formula & space group & system & method & remark & result \\
\hline
Co6Al5Ga3 & Pm & Pm site ordering, fraction of unlike pairs = 58% & r²SCAN+rVV10 & doubtful: it includes the strain energy of another functional's geometry & energy relative to the Pm order with 75% unlike pairs 2.506 meV/atom \\
Fr2Sr2BiSb & P4mm & - & r²SCAN+rVV10 & - & electrons per atom (filled shells, Sb 5p) 4.9; band centre from the valence band top (filled shells, Sb 5p) -0.58 eV \\
ScTa4B6 & Cmmm & (010) surface, ending in B over Ta, Ta, B and B & DFT (r2SCAN) & - & work function 4.89 eV \\
MnFeRuO6 & P312 & - & r²SCAN+U & - & gain of the lowest order found, collinear or not, over the try's own 0.0 meV per magnetic atom; gain of a non-collinear order with the crystal held 0.0 meV per magnetic atom; gain of a non-collinear order over the lowest collinear one 0.0 meV per magnetic atom; gain of a non-coplanar order over the lowest flat or collinear one 0.0 meV per magnetic atom; lead of the lowest order, collinear or not, over parallel spins 137 meV per magnetic atom; magnetisation with spins free to turn 0.13 T \\
KAg2HfCl8 & P-1 & - & r²SCAN+rVV10 & - & nearest neighbours (Ag–Cl) 2.42 Å; nearest neighbours (Hf–Cl) 2.42 Å; nearest neighbours (K–Cl) 3.04 Å \\
Fe13Ge3 & Pm-3m & - & DFT (r2SCAN) & - & rms displacement along one axis at 298 K (Fe) 0.084 Å; rms displacement along one axis at 298 K (Ge) 0.095 Å \\
Sc4HfRu5 & P4/mmm & - & DFT (r2SCAN) & - & interband ε2 (3 eV) 13; interband ε2 (5 eV) 13 \\
Fm-3m Co(110) on Fm-3m Ni(110), fit 3 & - & - & r²SCAN+rVV10 & - & work of separation 5.99 J/m²; shortest distance across 2.45 Å; contact potential 0.322 eV \\
YMg2Cu4 & I4/mmm & - & DFT (r2SCAN) & - & states at the Fermi level per eV per atom of its element (Y 4d) 1.20; states at the Fermi level per eV per atom of its element (Cu 3d) 0.085 \\
Fe2Pd3Pt & Cmcm & - & DFT (r2SCAN) & - & formation energy -0.20 eV/atom \\
ZrCuSiAs-type LaZnAsO & P4/nmm & - & DFT (r2SCAN) & - & electrons per atom (filled shells, La 5d) 1.3; band centre from the valence band top (filled shells, La 5d) -4.00 eV; electrons per atom (filled shells, La 4f) 0.2; band centre from the valence band top (filled shells, La 4f) -3.03 eV; electrons per atom (filled shells, Zn 3d) 10; band centre from the valence band top (filled shells, Zn 3d) -7.37 eV \\
Sc2ZnSe & Cmcm & - & DFT (r2SCAN) & - & elastic constant (C11) 119 GPa; elastic constant (C12) 40.0 GPa; elastic constant (C13) 80.8 GPa; elastic constant (C22) 178 GPa; elastic constant (C23) 44.5 GPa; elastic constant (C33) 128 GPa \\